Calculated properties

According to DFT-HSE06, LiMoOsAl [#216] has a cell volume V of 217.2 Å³, a number of formula units Z of 4 and a volume per atom of 13.58 Å³.
According to DFT-r2SCAN, Mg3WN4 [I-42m] has a cell volume V (Z = 2) of 206.6 Å³.
At the TM level, Sr2PdAg [#123] shows a cell volume V (4 atoms) of 107.9 Å³.
At the N12 level, PbGe3Si14C2 [#6] shows a cell volume V (20 atoms) of 374.0 Å³ and a volume per atom of 18.70 Å³.